First-principles data

According to DFT (PBEsol), ordered Al$_{0.25}$Sc$_{0.25}$In$_{0.5}$N in Cm has a lowest Γ-point phonon frequency excluding acoustic modes (imaginary reported as negative) of 133.7 cm⁻¹, an average high-frequency dielectric constant of 8.548 and an orientationally averaged refractive index in the long-wavelength limit of 2.924.
At the DFT (PBEsol) level, ilmenite-type ZnSnO3 in R-3 shows a lowest Γ-point phonon frequency excluding acoustic modes (imaginary reported as negative) of 113.2 cm⁻¹, an average high-frequency dielectric constant of 4.854, an orientationally averaged refractive index in the long-wavelength limit of 2.203 and a birefringence n$_{∥}$ − n$_{⊥}$ relative to the optic axis of -0.072.
According to PET-OMAD-S (machine-learned potential), ordered Cd$_{0.2}$Hg$_{0.2}$Zn$_{0.6}$Te in R3m has a lowest Γ-point phonon frequency excluding acoustic modes (imaginary reported as negative) of 19.50 cm⁻¹.
According to PET-MAD-S 1.6 (machine-learned potential), Zn$_{2}$SnTe$_{2}$Se$_{2}$ in P2 (at 6 GPa) has a lowest Γ-point phonon frequency excluding acoustic modes (imaginary reported as negative) of 48.38 cm⁻¹.
At the DFT (r2SCAN) level, KBaHgSb in F$\bar{4}$3m shows a lowest Γ-point phonon frequency excluding acoustic modes (imaginary reported as negative) of 44.60 cm⁻¹, a mean κ$_{lat}$ (T = 300 K) of 0.521 W/mK and an average κ$_{L}$ at room temperature (isotopically pure) of 0.522 W/mK.
At the DFT (r2SCAN) level, YRu2P2 in I4/mmm (on the lattice of ScRu2P2) shows a lowest Γ-point phonon frequency excluding acoustic modes (imaginary reported as negative) of 136.6 cm⁻¹.
At the DFT (PBEsol) level, SrCaBiI in R3m shows a lowest Γ-point phonon frequency excluding acoustic modes (imaginary reported as negative) of 47.92 cm⁻¹.
According to GFN1-xTB (tight binding), zinc-blende BP in F-43m (-2.4% uniaxial strain along [001]) has a lowest Γ-point phonon frequency excluding acoustic modes (imaginary reported as negative) of 793.0 cm⁻¹.
At the MACE-MPA-0+D3(BJ) (machine-learned potential) level, Hg$_{6}$BeS$_{2}$Se$_{5}$ in R3m shows a lowest Γ-point phonon frequency excluding acoustic modes (imaginary reported as negative) of 11.90 cm⁻¹.
At the DFT (PBEsol) level, CrCo4Ga3 in P4/mmm shows a lowest Γ-point phonon frequency excluding acoustic modes (imaginary reported as negative) of 103.6 cm⁻¹.
According to DFT (PBEsol), LiAl2NbO6 in R3 has a lowest Γ-point phonon frequency excluding acoustic modes (imaginary reported as negative) of 223.8 cm⁻¹, an average high-frequency dielectric constant of 4.208, an orientationally averaged refractive index in the long-wavelength limit of 2.051 and a birefringence n$_{∥}$ − n$_{⊥}$ relative to the optic axis of -0.100.
At the DFT (r2SCAN) level, GaAl2B2N5 in Imm2 shows a lowest Γ-point phonon frequency excluding acoustic modes (imaginary reported as negative) of 183.3 cm⁻¹, a mean κ$_{lat}$ (T = 300 K) of 45.33 W/mK and an average κ$_{L}$ at room temperature (isotopically pure) of 47.05 W/mK.
At the r2SCAN+rVV10 level, GeIBr in Pmn2$_{1}$ shows a lowest Γ-point phonon frequency excluding acoustic modes (imaginary reported as negative) of 38.18 cm⁻¹.
According to DFT (PBEsol), La$_{4}$CuGa in P4/mmm has a lowest Γ-point phonon frequency excluding acoustic modes (imaginary reported as negative) of 35.53 cm⁻¹.
According to DFT (PBEsol), La2Ag2SbP in P-6m2 has a lowest Γ-point phonon frequency excluding acoustic modes (imaginary reported as negative) of 20.26 cm⁻¹.
According to r2SCAN+rVV10, HPbSeCl in C2/m (+3% (001) biaxial strain) has a lowest Γ-point phonon frequency excluding acoustic modes (imaginary reported as negative) of 29.88 cm⁻¹.
At the DFT (PBEsol) level, KClF$_{2}$ in R$\bar{3}$m shows a lowest Γ-point phonon frequency excluding acoustic modes (imaginary reported as negative) of 89.64 cm⁻¹, an average high-frequency dielectric constant of 2.081, an orientationally averaged refractive index in the long-wavelength limit of 1.442 and a birefringence n$_{∥}$ − n$_{⊥}$ relative to the optic axis of 0.262.
According to DFT (PBEsol), wurtzite AlP in P63mc has a lowest Γ-point phonon frequency excluding acoustic modes (imaginary reported as negative) of 99.04 cm⁻¹, a mean κ$_{lat}$ (T = 300 K) of 75.30 W/mK, a 300 K lattice thermal conductivity (LTC) transverse to the c axis of 75.98 W/mK, a lattice thermal conductivity in the c direction at room temperature of 73.92 W/mK and an average κ$_{L}$ at room temperature (isotopically pure) of 75.30 W/mK. In experiments on AlP (sphalerite, F-43m), the thermal conductivity is 92 W/(m K) (300 K). In experiments on AlP (zincblende, F-43m), the thermal conductivity is 90 W/(m K) (298 K).
At the DFT (PBEsol) level, NiAg5 in Cmmm (+1.5% biaxial strain in the (001) plane) shows a lowest Γ-point phonon frequency excluding acoustic modes (imaginary reported as negative) of 89.98 cm⁻¹.
According to DFT (PBEsol), ordered Al$_{0.75}$In$_{0.25}$As in P$\bar{4}$3m has a lowest Γ-point phonon frequency excluding acoustic modes (imaginary reported as negative) of 65.81 cm⁻¹, an average high-frequency dielectric constant of 10.56, an orientationally averaged refractive index in the long-wavelength limit of 3.249 and a birefringence n$_{∥}$ − n$_{⊥}$ relative to the optic axis of 0.000.
According to DFT (PBEsol), PdNiGe in P4/nmm has a lowest Γ-point phonon frequency excluding acoustic modes (imaginary reported as negative) of 100.4 cm⁻¹.
According to PET-OMat-S (machine-learned potential), NbTi$_{2}$Ru in P4/mmm has a lowest Γ-point phonon frequency excluding acoustic modes (imaginary reported as negative) of 142.3 cm⁻¹.
According to PET-OMAD-S (machine-learned potential), Cu$_{2}$HgGeSe$_{2}$Te$_{2}$ in Fmm2 (-1.6% (010) biaxial strain) has a lowest Γ-point phonon frequency excluding acoustic modes (imaginary reported as negative) of 29.40 cm⁻¹.
According to MACE-MPA-0 (machine-learned potential), Sn3Ge5 in Cm (+3% biaxial strain in the (001) plane) has a lowest Γ-point phonon frequency excluding acoustic modes (imaginary reported as negative) of 46.18 cm⁻¹.
At the DFT (r2SCAN) level, Sn6PbSi3 in R3m (on the lattice of Sn6GeSi3) shows a lowest Γ-point phonon frequency excluding acoustic modes (imaginary reported as negative) of 18.67 cm⁻¹.
At the DFT (PBEsol) level, CoPdNi$_{2}$ in P4/mmm shows a lowest Γ-point phonon frequency excluding acoustic modes (imaginary reported as negative) of 155.9 cm⁻¹.
According to PET-OMat-S+D3(BJ) (machine-learned potential), Hg$_{3}$Se$_{2}$Te in C2 has a lowest Γ-point phonon frequency excluding acoustic modes (imaginary reported as negative) of 26.15 cm⁻¹, a mean κ$_{lat}$ (T = 300 K) of 0.505 W/mK and an average κ$_{L}$ at room temperature (isotopically pure) of 0.506 W/mK.
According to DFT (r2SCAN), ordered Cd$_{0.4}$Zn$_{0.6}$O in Cm has a lowest Γ-point phonon frequency excluding acoustic modes (imaginary reported as negative) of 55.12 cm⁻¹.
At the DFT (PBEsol) level, BeCdO$_{2}$ in Pmn2$_{1}$ shows a lowest Γ-point phonon frequency excluding acoustic modes (imaginary reported as negative) of 68.14 cm⁻¹.
According to DFT (PBEsol), Sn4Zn2S3Se3 in P3m1 (on the lattice of Hg4Zn2S3Se3) has a lowest Γ-point phonon frequency excluding acoustic modes (imaginary reported as negative) of -57.60 cm⁻¹.
According to HISS, WPt2 in Immm (at 4 GPa) has a lowest Γ-point phonon frequency excluding acoustic modes (imaginary reported as negative) of 121.2 cm⁻¹.
According to DFT (PBEsol), InAl$_{2}$P$_{3}$ in I$\bar{4}$m2 (at 2 GPa) has a lowest Γ-point phonon frequency excluding acoustic modes (imaginary reported as negative) of 81.71 cm⁻¹, a mean κ$_{lat}$ (T = 300 K) of 28.26 W/mK, a 300 K lattice thermal conductivity (LTC) transverse to the c axis of 33.01 W/mK and an average κ$_{L}$ at room temperature (isotopically pure) of 28.32 W/mK.